Simulation summary

Ba₂NiUO₆ (space group No. 225) was studied in r2SCAN+U, where its magnetic moment equals 0.2 μB/atom.
Within r2SCAN+rVV10, CH₃CsN₂O (space group No. 19) is found to have a vibrational contribution to the free energy at 50 K of 183 meV/atom, a vibrational contribution to the free energy at 100 K of 180 meV/atom, a vibrational contribution to the free energy at 200 K of 169 meV/atom, a vibrational contribution to the free energy at 298 K of 154 meV/atom, a vibrational contribution to the free energy at 600 K of 83 meV/atom and a vibrational contribution to the free energy at 1000 K of -51 meV/atom.
CaZr₄S₈ (space group No. 166) was studied in DFT-r2SCAN, where its unscreened intraband plasma energy equals 2.88 eV, its minimum Drude plasma frequency over polarization directions equals 1.29 eV, its lowest-energy plasmon equals 1.35 eV, its width of the transparent window on the high-energy side of the plasmon equals 0.88 eV, its solar absorptivity of the opaque material equals 68 % and its daylight transmission at 10 nm thickness equals 74 %.
Within DFT-r2SCAN, MgPd₈ (space group No. 139) is found to have a shear elastic modulus of 53 GPa and an E of 143 GPa.
Within DFT-r2SCAN, Pd₅Ga₃ (space group No. 55) is found to have an unscreened plasma frequency of 3.65 eV, a root-mean-square Fermi velocity of 4.36 ×10⁵ m/s, a ρ0 × λ of 18.1 ×10⁻¹⁶ Ω m², a lowest plasma frequency ωp of 3.45 eV, a max. plasma freq. of 3.93 eV and a best-axis ρλ of 14.9 ×10⁻¹⁶ Ω m².
ordered SrS₀.₅Te₀.₅ (space group No. 123) was studied in DFT-r2SCAN, where its lowest Γ-point phonon frequency excluding acoustic modes (imaginary reported as negative) equals 54.50 cm^-1.
ordered Mg₀.₄Hg₀.₄Zn₀.₂S (space group No. 160) was studied in DFT-PBEsol, where its me* equals 0.10 m0.
Within SevenNet-l3i5 (machine-learned potential), Sr₆TaO₈ (space group No. 225) (biaxially strained by -1% in the (001) plane) is found to have a cell volume per atom of 18 A^3/atom.
Sc₂MnNi₉ (space group No. 123) was studied in DFT-r2SCAN, where its saturation magnetization equals 0.54 T and its electron spin polarisation at εF equals -54 %.
CuCl (110) on SiGe (110), lattice match 2 was studied in r2SCAN+rVV10 (remark: this method missed its lab check), where its valence-band offset (film minus the substrate) equals 0.11 eV and its conduction-band offset (film minus the substrate) equals 0.33 eV.
CaFeCoGe₂ (space group No. 119) was studied in DFT-r2SCAN, where its shear elastic modulus equals 57.4 GPa, its E equals 140 GPa, its Poisson's coefficient ν equals 0.22, its ρ equals 5.94 g/cm^3, its bulk modulus equals 84.0 GPa and its elastic anisotropy (universal index) equals 0.09.
Within DFT-r2SCAN, LaYAu (space group P4/nmm) is found to have a real permittivity ε′ at 633 nm of -3.9 and an optical dielectric constant (imaginary part, 633 nm) of 21.
The (021) surface of BaRh2Si9 (space group C2/c) (ending in Ba (out of BaRh) over Si, Rh (out of BaRh) and Si, from the bulk band edges) was studied in DFT-r2SCAN, where its conduction band minimum below the vacuum level equals 2.9 eV.
KDyP₄O₁₂ (space group No. 15) was studied in DFT-r2SCAN, where its elastic stiffness C46 equals 8.3 GPa.
Within DFT-r2SCAN, the (100) surface of CuGaOS (space group P21/c) is found to have a surface energy of 0.2 J/m².
Within r2SCAN+U, PtCrTaO₆ (space group No. 102) is found to have a magnetic moment of 0.0 μB/atom.